Calculated properties

hexagonal Nb2VCo3 in No. 194
functional: DFT (r2SCAN)
mean Bader basin volume (Nb): 14.5 Å³
mean Bader basin volume (V): 10.4 Å³
mean Bader basin volume (Co): 13.3 Å³

monoclinic ZrTiTe4 in No. 12
functional: r2SCAN+rVV10
mean Bader basin volume (Zr): 14.8 Å³
mean Bader basin volume (Ti): 11.2 Å³
mean Bader basin volume (Te): 37.2 Å³

cubic Ni3TiTe4 in No. 215
functional: DFT (r2SCAN)
mean Bader basin volume (Ni): 15.8 Å³
mean Bader basin volume (Ti): 10.8 Å³
mean Bader basin volume (Te): 32.2 Å³

NbRh2Au in Pmmn
functional: DFT (r2SCAN)
mean Bader basin volume (Nb): 12.5 Å³
mean Bader basin volume (Rh): 15.7 Å³
mean Bader basin volume (Au): 17.6 Å³

orthorhombic YSc4Hf in No. 38
functional: DFT (r2SCAN)
mean Bader basin volume (Y): 30.1 Å³
mean Bader basin volume (Sc): 18.9 Å³
mean Bader basin volume (Hf): 44.1 Å³

hexagonal CaZnGa in No. 194
functional: DFT (r2SCAN)
mean Bader basin volume (Ca): 14.1 Å³
mean Bader basin volume (Zn): 22.7 Å³
mean Bader basin volume (Ga): 26.5 Å³

monoclinic Na4EuSi2Se6 in No. 5
functional: r2SCAN+rVV10
mean Bader basin volume (Na): 9.7 Å³
mean Bader basin volume (Eu): 21.3 Å³
mean Bader basin volume (Si): 10.8 Å³
mean Bader basin volume (Se): 39.8 Å³

triclinic C15H14N4O4 in No. 2
functional: r2SCAN+rVV10
mean Bader basin volume (C): 10.0 Å³
mean Bader basin volume (H): 5.9 Å³
mean Bader basin volume (O): 16.5 Å³
mean Bader basin volume (N): 10.0 Å³